First-principles data

r2SCAN+rVV10 gives monoclinic LiTlZn<sub>2</sub>Br<sub>6</sub> in C2/c, No. 15 an energy of formation of -1.09 eV/atom.
DFT-PBEsol predicts that orthorhombic CsMg<sub>2</sub>Hg<sub>2</sub>As<sub>3</sub> in Pmmm, No. 47 has an energy of formation of -0.38 eV/atom.
hybrid DFT (HSE06) gives monoclinic YO<sub>2</sub> in C2/m, No. 12 (remark: doubtful: it includes the strain energy of another functional's geometry) an energy of formation of -3.15 eV/atom.
DFT (r2SCAN) predicts that tetragonal NbCu<sub>3</sub>Zn<sub>2</sub> in P4/mmm, No. 123 has an energy of formation of -0.06 eV/atom.